Computed values

When Sr3ZnO4 [Amm2, orthorhombic] is calculated with G0W0+BSE, the median energy of the optical transitions is 6.816 eV.
When ZrAgZn10 [Pmmm, orthorhombic] is calculated with r²SCAN, the colour CIELAB (L*) is 80, the colour CIELAB (a*) is -1, the colour CIELAB (b*) is -5 and the colour CIELAB (C*) is 5.
When NdIrGe [Pnma, orthorhombic] is calculated with r²SCAN, the mean Bader charge (Nd) is 1.53 e, the mean Bader charge (Ir) is -1.38 e and the mean Bader charge (Ge) is -0.15 e.
We ran r2SCAN+rVV10 on amorphous Al0.59Sr0.29Hf0.12O1.42 (remark: a learned potential made the glass; this method failed its lab check; its conductivities tend to be low) and found that its Allen-Feldman thermal conductivity (600 K) is 0.954 W/(m K).
When La5NiAu2 [Pbam, orthorhombic] is calculated with r²SCAN, the states at Fermi level with spin-orbit coupling is 1.10 per eV per atom.
When MgHg2Se3 [Imm2, orthorhombic] is calculated with HSE, the volume is 28 Å³/atom.
We ran r²SCAN on MnAuSi2 [P4/mmm, tetragonal] and found that its formation energy is -0.1 eV/atom.
When the (100) Mg4InSn5 surface [P4/mmm, tetragonal] (Mg4In-terminated, with 5 Sn beneath and, on the other side, terminated by 5 Sn, with Mg4In beneath) is calculated with r²SCAN, the mean surface energy is 0.54 J/m² and the mean tensile surface stress averaged over directions is 0.6 N/m.
We ran HSE06+SOC on HfGeSe [P4/nmm] and found that its undoped conductivity over relaxation time (a, 600 K) is 180 ×10¹⁸ per Ω m s, its undoped conductivity over relaxation time (a, 900 K) is 250 ×10¹⁸ per Ω m s and its undoped conductivity over relaxation time (c, 900 K) is 32 ×10¹⁸ per Ω m s.
When Ni12In2AlTe2 [I4mm] is calculated with GGA-PBEsol (remark: the magnetic order is undecided), the magnetic moment is 0.1 μB/atom.
We ran HSE on Zn3Ga2Ge3N8 [P-4, tetragonal] and found that its calculated band gap is 2.9 eV.
We ran r2SCAN+U on MnSb2O4 [P4_2/mbc, tetragonal] (T = 600 K) and found that its lattice thermal conductivity (a) is 1.3 W/(m K), its lattice thermal conductivity (b) is 1.3 W/(m K) and its lattice thermal conductivity (c) is 1.8 W/(m K).
When InAsO3 [Pnma, orthorhombic] is calculated with r²SCAN, the energy above hull is 43 meV/atom, the cohesive energy is 4.27 eV/atom and the density is 6.30 g/cm³.
When a Sb-on-S substitution (Sb_S) in Cd4OS3 [Pmn2_1, orthorhombic] is calculated with r2SCAN, against HSE06's band edges, the defect's donor level, below the conduction-band bottom is 0.78 eV and the defect's acceptor level, above the valence-band top is 1.42 eV.
We ran r²SCAN on Sc2Ag4In3 [P-3m1, trigonal] and found that its absorption of a small sphere in water (400 to 700 nm) is 16 μm²/μm³ and its absorption of a small sphere in water (700 to 1350 nm) is 4.4 μm²/μm³.
We ran r2SCAN+rVV10 with HSE06 band edges on Li on Cd's site in HgCdTe2 [P-4m2] and found that its transition level above valence band (0/-1) is 0.02 eV and its transition level below conduction band (0/-1) is 0.70 eV.
We ran r2SCAN+U on Mn2SnO4 [Pbam, orthorhombic] and found that its electron effective mass is 0.30 m_e.
We ran r²SCAN on Rb2ScNp3O12 [R-3m, rhombohedral] and found that its volume is 18 Å³/atom.
We ran r2SCAN+rVV10 on C5HN7 [P2_1/c, monoclinic] and found that its energy above hull is 446 meV/atom, its cohesive energy is 5.35 eV/atom and its density is 1.58 g/cm³.
We ran r2SCAN+rVV10 with HSE06 band edges on F on Te's site in Mg2Cd2Te3Se [C2] (site 2a at 0 0.26 0, in the growth that favours it most) and found that its formation energy with Fermi level in mid gap is 1.36 eV.
We ran r2SCAN+rVV10 on OsSbTe [P2_1/c, monoclinic] and found that its density is 10.94 g/cm³, its energy above competing phases is -12 meV/atom and its cohesive energy is 4.77 eV/atom. As measured, OsSbTe (P21/c) has a density of 10.96 g/cm³ (arsenopyrite type, 298 K, X-ray density).
We ran PBEsol+D3 on a neutral N vacancy (site 4 of 8) in SnSi5N8 [Pm] (28-atom cell) (remark: doubtful: the moment doesn't fit the electron count, so bands are partly filled on this k-mesh) and found that its net spin moment of the cell is 0.769 μB and its largest spin moment on one atom is 0.149 μB.
We ran r2SCAN+rVV10 with HSE06 band edges on single-layer α-In2Se3 (octahedral indium down)/aluminum(110) (remark: the sheet didn't stay whole; this method failed a lab check: a barrier's change between two contacts, against spectra) and found that its electron barrier is -0.317 eV and its hole barrier is 1.86 eV.
We ran r²SCAN on the (110) LaSi2P6 surface [Cmc2_1, orthorhombic] (terminated by 2 P, with LaSiP beneath, from the bulk band edges) and found that its surface ionization energy is 5.2 eV.